According to r2SCAN meta-GGA, Hf3MnIr2 (space group No. 123) has a L* of 75, a CIE 1976 a* coordinate of 1, a CIE b* of -2 and a colour coordinate C* (CIELAB) of 2. At the r2SCAN+rVV10 level, KPdSb2 (space group No. 160) shows a L* of 74, a CIE 1976 a* coordinate of -3, a CIE b* of 4 and a colour coordinate C* (CIELAB) of 5. According to r2SCAN meta-GGA, Lu2ReC2 (space group No. 62) has a L* of 71, a CIE 1976 a* coordinate of 2, a CIE b* of -2 and a colour coordinate C* (CIELAB) of 3. At the r2SCAN meta-GGA level, PdPt2In4 (space group R-3m) shows a L* of 81, a CIE 1976 a* coordinate of 0.00, a CIE b* of 5 and a colour coordinate C* (CIELAB) of 5. According to r2SCAN meta-GGA, Y3Cu4Zn4 (space group No. 71) has a L* of 88, a CIE 1976 a* coordinate of -3, a CIE b* of 19 and a colour coordinate C* (CIELAB) of 19. At the r2SCAN meta-GGA level, ZrTi2ZnC (space group No. 123) shows a L* of 77, a CIE 1976 a* coordinate of -3, a CIE b* of 1 and a colour coordinate C* (CIELAB) of 4. At the r2SCAN meta-GGA level, BaCaMgAl (space group No. 216) shows a L* of 83, a CIE 1976 a* coordinate of -5, a CIE b* of 1 and a colour coordinate C* (CIELAB) of 5. At the r2SCAN+rVV10 level, BiSn5Se6 (space group No. 12) shows a L* of 85, a CIE 1976 a* coordinate of -4, a CIE b* of 0.00 and a colour coordinate C* (CIELAB) of 4. At the r2SCAN meta-GGA level, BaAu2GaAl (space group No. 119) shows a L* of 85, a CIE 1976 a* coordinate of -2, a CIE b* of 6 and a colour coordinate C* (CIELAB) of 6. According to r2SCAN meta-GGA, Sc4HfN5 (space group Immm) has a L* of 43, a CIE 1976 a* coordinate of -7, a CIE b* of -22 and a colour coordinate C* (CIELAB) of 23. According to r2SCAN meta-GGA, Mg2AgZn3 (space group R-3m) has a L* of 89, a CIE 1976 a* coordinate of 2, a CIE b* of -3 and a colour coordinate C* (CIELAB) of 3. According to r2SCAN meta-GGA, Sr3Al2TiO9 (space group No. 164) has a L* of 25, a CIE 1976 a* coordinate of 2, a CIE b* of -11 and a colour coordinate C* (CIELAB) of 11. According to r2SCAN meta-GGA, tetragonal Cu3SnS4 has a L* of 54, a CIE 1976 a* coordinate of 2, a CIE b* of 2 and a colour coordinate C* (CIELAB) of 3. According to r2SCAN meta-GGA, Nb7Ru6B8 (space group No. 175) has a L* of 82, a CIE 1976 a* coordinate of -2 and a CIE b* of 1. At the r2SCAN meta-GGA level, GdZrAu2Ga2 (space group P-6m2) shows a L* of 77, a CIE 1976 a* coordinate of 0.00, a CIE b* of 2 and a colour coordinate C* (CIELAB) of 2. At the r2SCAN meta-GGA level, Y2InSn2 (space group P4/mbm) shows a L* of 77, a CIE 1976 a* coordinate of 1, a CIE b* of -5 and a colour coordinate C* (CIELAB) of 5.